Computed values

rVV10 predicts that orthorhombic AlB2N3 (Fmm2, #42) has a volume of the conventional unit cell (Z = 4) of 251.3 Å³.

r2SCAN gives orthorhombic Ca3Pt (Pnma, #62) a volume of the conventional unit cell of 485.8 Å³ and a number of atoms in the cell of 16.

SevenNet-l3i5 (machine-learned potential) gives triclinic Zr4C2NO (P-1, #2) a volume of the conventional unit cell (Z = 2) of 203.5 Å³.

PBEsol predicts that YLiOTe (P3m1) has a volume of the conventional unit cell (Z = 1) of 83.05 Å³.

PET-OMAD-S (machine-learned potential) predicts that cubic YRh3Ga (Pm-3m, #221) has a volume of the conventional unit cell of 91.58 Å³ and a number of formula units Z of 1.

mBEEF gives hexagonal CdAl2HfO6 (P-6m2, #187) a volume of the conventional unit cell (10 atoms) of 125.0 Å³.

r2SCAN+rVV10 predicts that monoclinic B2CN2 (Pm, #6) has a volume of the conventional unit cell (Z = 4) of 176.2 Å³.

PBEsol gives tetragonal Hf2MnIr2NiAl2 (P-4m2, #115) a volume of the conventional unit cell (Z = 1) of 116.4 Å³.

r2SCAN gives Zr5InBi3 (P63/mcm) a volume of the conventional unit cell of 416.3 Å³ and a number of atoms in the cell of 18.

r2SCAN gives tetragonal Nb2Ni2Ru (P4/mbm, #127) a volume of the conventional unit cell (10 atoms) of 140.6 Å³ and a volume per atom of 14.06 Å³.

PBE gives rhombohedral MoAl5 (R-3c, #167) a volume of the conventional unit cell (hexagonal axes) of 557.9 Å³ and a number of formula units Z of 6.

r2SCAN gives monoclinic Sc2Pd3Zn4 (C2/m, #12) a volume of the conventional unit cell (Z = 2) of 279.9 Å³.